Simulation summary

crystal & symmetry & theory & remark & enthalpy of mixing ΔH_mix from the P4/nmm end members BaBrI and SrBrI [meV/atom] \\
\hline
BaSrBr2I2 & Imma, no. 74 & HSE06 & doubtful: it includes the strain energy of another functional's geometry & 4.604 \\